First-principles data

Compound & Space group & Functional & Result \\
\hline
tetragonal K3UO2F5 & I41/a & r2SCAN & cell volume V 1504 Å³; number of atoms in the cell 88; volume per atom 17.09 Å³ \\
Au4Si & Im-3m & LDA & volume of the unit cell (Z = 2) 186.9 Å³; volume per atom 18.69 Å³ \\